Calculated properties

## KAlTiO4 (P6_3)
DFT-r2SCAN results
unit cell volume: 229.3 Å³
number of atoms in the cell: 14

## Ba2Ca3Si7 (P-62m)
DFT-r2SCAN results
cell volume: 296.4 Å³
number of formula units Z: 1

## Sn4Pb3GeSe2Te6 (Pm)
PET-MAD-S 1.6 (machine-learned potential) results
cell volume V: 516.5 Å³
number of formula units Z: 1
volume per atom: 32.28 Å³

## rhodium metal (Fm-3m)
DFT (LDA) results
unit-cell volume (4 atoms): 52.91 Å³

## Ta3Mn3Co3AlGa2 (Imm2)
DFT-r2SCAN results
volume of the conventional unit cell: 307.3 Å³
number of formula units Z: 2

## WVS2Se2 (P3m1)
rev-vdW-DF2 results
conventional cell volume: 113.5 Å³
number of formula units Z: 1

## orthorhombic platinum monogermanide
B3LYP results
unit-cell volume (8 atoms): 138.6 Å³
volume per atom: 17.33 Å³

## CaHF (F-43m)
DFT-r2SCAN results
unit cell volume: 160.6 Å³
number of formula units Z: 4

## KTh2Se6 (Immm)
DFT-HSE06 results
unit cell volume: 521.1 Å³
number of atoms in the cell: 18

## Co4VZrSi4 (C2/m)
PET-OMat-S (machine-learned potential) results
volume of the unit cell: 260.6 Å³
number of atoms in the cell: 20

## TaIrV (Pnma)
DFT-PBEsol results
conventional cell volume: 184.4 Å³
number of formula units Z: 4
volume per atom: 15.37 Å³

## Ag2Nb(S2)(P2S6) (Pnma)
DFT-r2SCAN results
cell volume: 2247 Å³
number of formula units Z: 8

## Pd5SnTe2 (I4/mmm)
DFT-r2SCAN results
cell volume V: 317.1 Å³
number of formula units Z: 2

## TiCuAl3 (P3m1)
EAM (force field) results
unit cell volume (Z = 1): 87.90 Å³

## zinc pyroarsenate (C2/c)
DFT-r2SCAN results
unit-cell volume (Z = 12): 1616 Å³

## Ga4NP2As (Pmm2)
GFN1-xTB (tight binding) results
conventional cell volume: 161.6 Å³
number of atoms in the cell: 8
volume per atom: 20.20 Å³